| Crystal | Symmetry | System | Functional | Remark | Result |
|---|---|---|---|---|---|
| C1 Ga1 Ti3 | Pm3̄m, No. 221 | - | PET-OMAD-S (machine-learned potential) | - | direction-averaged CLTE at 300 K 6.200 ppm/°C; macroscopic Grüneisen parameter at 300 K 1.115; constant-pressure heat capacity (Cp) at 300 K 103.80 J/(mol K); absolute entropy at 298.15 K 120.20 J/(mol K) |
| Rh2 Si2 Y1 | I4/mmm, No. 139 | - | r²SCAN | - | C_V at 50 K 21.0 J/(mol K); C_V at 100 K 59.0 J/(mol K); C_V at 200 K 97.5 J/(mol K); C_V at 298 K 110.5 J/(mol K); C_V at 600 K 121.0 J/(mol K); C_V at 1000 K 123.5 J/(mol K) |
| Ni1 Pt2 | I4/mmm, No. 139 | - | PBEsol+DMFT | - | Sommerfeld constant 17.667 mJ/(mol K²) |
| Sc2Pd8Si | Immm | - | r²SCAN | - | energy above the hull (EAH) 107 meV per atom; cohesive energy 4.88 eV/atom; electronic DOS g(E_F) 0.27 per eV per atom; bare electronic specific heat coefficient γ 7.2 mJ/(mol K²); D_calc 9.28 g cm⁻³ |
| B2 Co3 U1 | P6/mmm, No. 191 | - | r²SCAN | - | energy above the hull (EAH) 0.0 meV per atom; cohesive energy 5.69 eV/atom; electronic DOS g(E_F) 0.40 per eV per atom; bare electronic specific heat coefficient γ 5.58 mJ/(mol K²); D_calc 11.35 g cm⁻³; spin-orbit-corrected formation energy per atom -0.377 eV/atom |
| Sc4InAl | P-6m2 | - | r²SCAN | - | energy above the hull (EAH) 5 meV per atom; cohesive energy 4.10 eV/atom; electronic DOS g(E_F) 0.80 per eV per atom; bare electronic specific heat coefficient γ 11.28 mJ/(mol K²); D_calc 4.01 g cm⁻³ |
| RuN2 | Pnnm | at 3 GPa | PBEsol+DMFT | - | Sommerfeld constant 3.204 mJ/(mol K²) |
| In1 Na1 Te2 | I4/mcm, No. 140 | - | r2SCAN+rVV10, harmonic | - | ω_upper/ω_lower of the lowest phonon gap (r2SCAN, 1 if none) 1; r2SCAN zero-point vibrational energy 17.8 meV per atom; S_vib(298 K, r2SCAN) 192.0 J/(mol K) |
| a-Sr–B–Al–Si–O–N (14.2 at.% Sr, 12.8 at.% B, 10.5 at.% Al, 8.2 at.% Si, 31.5 at.% O and 22.8 at.% N) | - | - | r2SCAN+rVV10 | a learned potential made the glass | S_vib at T = 300 K 1.98 k_B per atom; vibrational zero-point energy 95.0 meV per atom |
| MgRh2Al | P4/mmm | - | PBEsol+DMFT | - | Sommerfeld constant 3.032 mJ/(mol K²) |
| Mo1 Ta3 | P4/nmm, No. 129 | - | r²SCAN | - | energy above the hull (EAH) 15 meV per atom; cohesive energy 7.48 eV/atom; electronic DOS g(E_F) 1.09 per eV per atom; bare electronic specific heat coefficient γ 10.24 mJ/(mol K²); D_calc 15.3 g cm⁻³; spin-orbit-corrected formation energy per atom -0.115 eV/atom |
| Au1 Ca1 Si2 Zn1 | I4̄m2, No. 119 | - | r²SCAN | - | energy above the hull (EAH) 10 meV per atom; cohesive energy 3.73 eV/atom; electronic DOS g(E_F) 0.20 per eV per atom; bare electronic specific heat coefficient γ 2.40 mJ/(mol K²); D_calc 6.56 g cm⁻³; spin-orbit-corrected formation energy per atom -0.476 eV/atom |
| Pd₂In intermetallic | - | - | r²SCAN | - | volume change on formation from the elements -11.69 %; formation energy relative to the pure elements -166.74 kJ/mol; energy relative to competing phases -3.78 kJ/mol; elastic modulus 103.900 GPa; volume modulus of elasticity 145.9 GPa; modulus of rigidity (G) 37.6 GPa |
| As2 La1 Ni2 | P4/nmm, No. 129 | - | r²SCAN | - | C_V at 50 K 39.0 J/(mol K); C_V at 100 K 84.5 J/(mol K); C_V at 200 K 112.0 J/(mol K); C_V at 298 K 118.5 J/(mol K); C_V at 600 K 123.0 J/(mol K); C_V at 1000 K 124.0 J/(mol K) |
| Au1 Fe2 Pt1 | Pmmm, No. 47 | - | r²SCAN | - | energy above the hull (EAH) 64 meV per atom; cohesive energy 4.73 eV/atom; electronic DOS g(E_F) 0.49 per eV per atom; bare electronic specific heat coefficient γ 4.64 mJ/(mol K²); D_calc 14.46 g cm⁻³; spin-orbit-corrected formation energy per atom -0.133 eV/atom |
| Ca2 Ge3 Ir4 Sc1 | P4̄m2, No. 115 | - | r²SCAN | - | energy above the hull (EAH) 25 meV per atom; cohesive energy 5.63 eV/atom; electronic DOS g(E_F) 0.39 per eV per atom; bare electronic specific heat coefficient γ 9.2 mJ/(mol K²); D_calc 9.98 g cm⁻³; spin-orbit-corrected formation energy per atom -0.771 eV/atom |
| As4 Be1 Cd1 Ge2 | I4̄, No. 82 | - | r²SCAN | - | lowest zone-centre optic mode frequency (negative when imaginary) 71.25 cm⁻¹; direction-averaged CLTE at 300 K 6.369 ppm/°C; macroscopic Grüneisen parameter at 300 K 0.783; constant-pressure heat capacity (Cp) at 300 K 181.76 J/(mol K); absolute entropy at 298.15 K 249.20 J/(mol K) |
| RbNa2HfCl8 | P2/m | - | r2SCAN+rVV10 | - | energy above the hull (EAH) 92 meV per atom; cohesive energy 3.68 eV/atom; electronic DOS g(E_F) 0.05 per eV per atom; bare electronic specific heat coefficient γ 1.3 mJ/(mol K²); D_calc 2.98 g cm⁻³; spin-orbit-corrected formation energy per atom -1.991 eV/atom |
| Ag1 Cu3 F6 | C2/m, No. 12 | - | r²SCAN | - | energy above the hull (EAH) 73 meV per atom; cohesive energy 3.56 eV/atom; electronic DOS g(E_F) 0.50 per eV per atom; bare electronic specific heat coefficient γ 11.8 mJ/(mol K²); D_calc 5.49 g cm⁻³ |
| Al1 Co1 Ge1 | P4/nmm, No. 129 | biaxial ε_∥ = +2%, (110) plane | PBEsol+DMFT | - | Sommerfeld constant 6.591 mJ/(mol K²) |
| HfSbPS6 | P-1 | - | PET-MAD, harmonic, at constant volume, on a structure that the potential relaxed and DFT didn't | - | harmonic heat capacity at 298 K by a learned potential 198.9 J/(mol K) |
| Ba4 Mn3 O12 Y1 | R3̄m, No. 166 | - | r2SCAN+U | - | phonon entropy at 50 K 46 J/(mol K); phonon entropy at 100 K 144 J/(mol K); phonon entropy at 200 K 328 J/(mol K); phonon entropy at 298 K 478 J/(mol K); phonon entropy at 600 K 788 J/(mol K); phonon entropy at 1000 K 1032 J/(mol K) |
| RuIr3 | P4/mmm | on the lattice of FeIr3 | PBEsol+DMFT | - | Sommerfeld constant 8.400 mJ/(mol K²) |
| Al2 Co2 Ti1 | I4/mmm, No. 139 | - | PBEsol+DMFT | - | Sommerfeld constant 34.535 mJ/(mol K²) |